When tetragonal CoFe5Si2 in P-4m2, no. 115 is calculated with DFT-r2SCAN (remark: doubtful), the unit-cell volume (Z = 1) is 88.00 Å³ and the volume per atom is 11.00 Å³.

When orthorhombic PdLi2P2O7 in Imma, no. 74 is calculated with DFT-PBE, the unit-cell volume is 626.0 Å³ and the number of formula units Z is 4.

When In7Al in Fm-3m is calculated with DFT-PBEsol, the unit-cell volume is 783.2 Å³, the number of formula units Z is 4 and the volume per atom is 24.47 Å³.

We ran MACE-MPA-0 (machine-learned potential) on cubic Ni2Mg in Fd-3m, no. 227 and found that its unit-cell volume (Z = 8) is 315.6 Å³.